- Y-Pt-In compound Y2Pt2In3 [C2/m], (001) facet, film thickness 13.6 Å: HISS theoretical band gap 0.00 eV